DFT results

Formula  Space group  Theory  Remark  Result
SnGeSeTe  P4/mmm  GGA-PBE  -  unit cell volume 110.9 Å³; number of formula units Z 1
LaScGa2  Cmmm  r²SCAN  -  unit cell volume 179.6 Å³; number of atoms in the cell 8; volume per atom 22.44 Å³
NbIr3PdAl  C2/m  r²SCAN  -  unit cell volume (48 atoms) 705.6 Å³
Ta3Os  Pm-3n  r²SCAN  -  unit cell volume (Z = 2) 135.8 Å³
Sr2CaWO6  C2/m  r2SCAN-L  -  unit cell volume (Z = 2) 279.6 Å³; volume per atom 13.98 Å³
TcAl2  Cmcm  r²SCAN  -  unit cell volume 171.5 Å³; number of atoms in the cell 12; volume per atom 14.29 Å³
Pd8AuIn2  C2/m  r²SCAN  -  unit cell volume 351.6 Å³; number of atoms in the cell 22; volume per atom 15.98 Å³
La7Cu16NiO32  P1  r2SCANh  -  unit cell volume 655.8 Å³; number of atoms in the cell 56
SbAsI6  R3  PET-OMAD-S+D3(BJ) (machine-learned potential)  -  unit cell volume (hexagonal axes) 828.5 Å³; number of atoms in the cell 24
Ni2Pt3O8  C2/m  r2SCAN+U  -  unit cell volume (Z = 2) 293.5 Å³
copper monoxide  P42/mnm  LDA  -  unit cell volume (Z = 4) 89.89 Å³
NiFeOF3  C2/m  r2SCAN+rVV10  -  unit cell volume (Z = 4) 261.6 Å³
In3AlN3P  P3m1  r²SCAN  -  unit cell volume (8 atoms) 131.1 Å³
Mg2CdHgSe4  I-4  AM05  -  unit cell volume 441.1 Å³; number of formula units Z 2
cadmium monosulfide  P3221  rVV10  -  unit cell volume (6 atoms) 135.5 Å³
KGaTe2  C2  r2SCAN+rVV10  -  unit cell volume (64 atoms) 2237 Å³
body-centered cubic trisilver phosphate  -  rev-vdW-DF2  -  unit cell volume 220.2 Å³; number of atoms in the cell 16; volume per atom 13.76 Å³
CaAg2Al2  P4/nmm  PET-MAD-S 1.6 (machine-learned potential)  -  unit cell volume 206.8 Å³; number of formula units Z 2
AlB2P3  P3m1  HSE  -  unit cell volume (6 atoms) 85.92 Å³
CdHgSeTe  R3m  r²SCAN  -  unit cell volume (hexagonal axes) 386.1 Å³; number of atoms in the cell 12
GeZr2O6  I4/mmm  SevenNet-l3i5 (machine-learned potential)  -  unit cell volume (Z = 2) 194.1 Å³; volume per atom 10.78 Å³
SrLa2Ag3Au3  P-62m  r²SCAN  -  unit cell volume (Z = 1) 224.0 Å³
elemental selenium  P3121  rev-vdW-DF2  doubtful  unit cell volume 77.65 Å³; number of atoms in the cell 3
MgLa3Y2  P4/mmm  AM05+U  -  unit cell volume 193.7 Å³; number of formula units Z 1; volume per atom 32.29 Å³
CoReF6  R-3  r2SCAN+U  -  unit cell volume (hexagonal axes) 311.3 Å³; number of atoms in the cell 24; volume per atom 12.97 Å³
Ti3Br7Cl  Cm  r2SCAN+U+rVV10  -  unit cell volume 593.8 Å³; number of formula units Z 2
TaNbN2  Imm2  GGA-PBE  -  unit cell volume (8 atoms) 87.46 Å³; volume per atom 10.93 Å³
MoBr3  Pmmn  PET-OMATPES (a learned potential that was trained on r2SCAN), at its own relaxed structure and not DFT's  in space group P6_3/mcm  unit cell volume 498.2 Å³; number of formula units Z 4
vacancy-ordered double perovskite Rb2SnCl6  Fm-3m  GGA-PBEsol  -  unit cell volume (36 atoms) 1021 Å³; volume per atom 28.35 Å³
CrB-type YSi  Cmcm  HSE  -  unit cell volume 172.5 Å³; number of atoms in the cell 8
MoCu2Ru2Ni3  Pmm2  r2SCAN+rVV10  -  unit cell volume (Z = 1) 97.25 Å³; volume per atom 12.16 Å³
Rb2TiWN4  I-4  r2SCAN+SOC  -  unit cell volume 297.6 Å³; number of formula units Z 2; volume per atom 18.60 Å³